Computed values

Al6NbTi4W [C2/m, no. 12] by MS-PBEl → cell volume (Z = 2) 385.4 Å³
HfTiWCu [Imm2] by r2SCAN → cell volume 130.1 Å³, number of atoms in the cell 8
C2GaGeHf4 [P-6m2, no. 187] by PBEsol → cell volume 125.7 Å³, number of atoms in the cell 8
Mg4RuAg3 [P4/mmm] by PBEsol → cell volume 135.3 Å³, number of atoms in the cell 8, volume per atom 16.91 Å³
ordered MoSe1.5Te0.5 [P-6m2, no. 187] by rVV10 → cell volume (12 atoms) 270.7 Å³
K5O2Br [Cmcm] by r2SCAN+rVV10 → cell volume (Z = 4) 924.2 Å³
DyPdAl2 [Cmcm] by PBEsol → cell volume (Z = 4) 297.9 Å³
B2MgN2 [R-3m, no. 166] by r2SCAN+rVV10 → cell volume (hexagonal axes, Z = 3) 107.9 Å³, volume per atom 7.190 Å³
AsNaPb [P42/mmc, no. 131] by optB88-vdW → cell volume 196.8 Å³, number of atoms in the cell 6, volume per atom 32.79 Å³
GePOBr7 [R3] by r2SCAN+D4 → cell volume (hexagonal axes) 1028 Å³, number of formula units Z 3
GePb2SiTe8 [C2/m, no. 12] by r2SCAN+rVV10 → cell volume 816.4 Å³, number of formula units Z 2
Co12Na2Si7 [P-6, no. 174] by r2SCAN → cell volume 255.2 Å³, number of formula units Z 1
Ga4InN8Sc3 [P1, no. 1] by PBEsol → cell volume (16 atoms) 206.2 Å³
Li2Se7SrTa2 [I4/mmm, no. 139] by PBE → cell volume (24 atoms) 571.1 Å³
TcBe2 [Fd-3m] by PBE → cell volume 234.0 Å³, number of formula units Z 8
RhSbSe4 [C2/m, no. 12] by r2SCAN+D3(BJ) → cell volume 281.9 Å³, number of atoms in the cell 12
Ti6In2O [C2/m] by r2SCAN → cell volume 293.2 Å³, number of formula units Z 2
rutile GeO2 [P42/mnm, no. 136] by r2SCAN+D3(BJ) → cell volume 55.44 Å³, number of atoms in the cell 6
GaLaMg [P63/mmc, no. 194] by HISS → cell volume 156.1 Å³, number of atoms in the cell 6
Al2As4In3Sb [R3m, no. 160] by r2SCAN → cell volume (hexagonal axes) 822.0 Å³, number of formula units Z 3
Cu2ZnTiS2Se2 [P1] by r2SCAN → cell volume 162.7 Å³, number of atoms in the cell 8, volume per atom 20.34 Å³
O6RuSi2 [P21, no. 4] by r2SCAN → cell volume (Z = 8) 838.1 Å³
Ag2Br6Se [Fm-3m, no. 225] by r2SCAN → cell volume (Z = 4) 1025 Å³
Ga3Ti5 [Cmmm, no. 65] by PBEsol → cell volume (16 atoms) 247.7 Å³
Cs2SnTe4Zn [I-42m, no. 121] by r2SCAN+rVV10 → cell volume 600.8 Å³, number of atoms in the cell 16, volume per atom 37.55 Å³
La4ZrN4 [R-3m] by optB86b-vdW → cell volume (hexagonal axes) 502.7 Å³, number of atoms in the cell 27, volume per atom 18.62 Å³
SnMoTe4 [P-6m2] by rev-vdW-DF2 → cell volume 167.9 Å³, number of atoms in the cell 6, volume per atom 27.98 Å³
Lu2InSn3O6 [C2/m] by HSE06 → cell volume 393.2 Å³, number of atoms in the cell 24
MgS2V [R-3m, no. 166] by HSE06 → cell volume (hexagonal axes) 203.0 Å³, number of atoms in the cell 12, volume per atom 16.92 Å³
Ag2Al3Ca [P6/mmm, no. 191] by r2SCAN → cell volume (Z = 1) 115.1 Å³
In3MgPt2Sr2 [Cm, no. 8] by r2SCAN → cell volume 392.6 Å³, number of formula units Z 2
Cr8HfTa3 [P-4m2, no. 115] by HSE06 → cell volume 164.3 Å³, number of formula units Z 1, volume per atom 13.69 Å³